Simulation summary

At the revPBE0 level, YI$_{3}$O$_{9}$ (P2$_{1}$/c) shows a calculated band gap of 5.28 eV.

At the r2SCAN level, YAuF6 (P4/mnc) shows a calculated band gap of 2.81 eV.

According to evGW0@r²SCAN, BeZn$_{3}$TeS$_{3}$ (R3m) has a calculated band gap of 2.83 eV.

According to HSE06, NaAcSbH (P$\bar{6}$m2) (-1% [0001] uniaxial strain) has a calculated band gap of 1.09 eV.